r2SCAN gives Al1 As2 N3 [#146] a calculated energy gap of 0.00 eV.
HSE06 predicts that B2 O6 U1 [#5] has a calculated energy gap of 4.77 eV.